Calculated properties

According to SevenNet-l3i5 (machine-learned potential), NaLiTa$_2$O$_6$ (space group R3, #146) has a unit-cell volume (hexagonal axes) of 351.0 Å³ and a number of atoms in the cell of 30.
According to PBE, D022 NbGa$_3$ has a unit-cell volume of 128.9 Å³, a number of formula units Z of 2 and a volume per atom of 16.11 Å³.
According to PBEsol, Mn$_4$Ag$_3$AuCu$_4$Al$_4$ (space group P$\bar{4}$3m, #215) has a unit-cell volume of 225.4 Å³, a number of formula units Z of 1 and a volume per atom of 14.09 Å³.
According to PET-OMat-S (machine-learned potential), Cu2HgGeS3Te (space group Cm) has a unit-cell volume (16 atoms) of 359.6 Å³ and a volume per atom of 22.48 Å³.
At the r2SCAN+rVV10 level, LaMn2SnBi5 (space group P3m1) shows a unit-cell volume (Z = 8) of 2128 Å³.
At the PBEsol level, Mg$_2$AuGaSe$_4$ (space group I$\bar{4}$2m, #121) shows a unit-cell volume (Z = 2) of 402.9 Å³ and a volume per atom of 25.18 Å³.
According to r2SCAN, Al2AsSb (space group R3m) has a unit-cell volume (hexagonal axes, 24 atoms) of 626.2 Å³.
According to PET-MAD-S 1.6 (machine-learned potential), InAg$_3$ (space group Fm$\bar{3}$m, #225) has a unit-cell volume of 296.0 Å³, a number of atoms in the cell of 16 and a volume per atom of 18.50 Å³.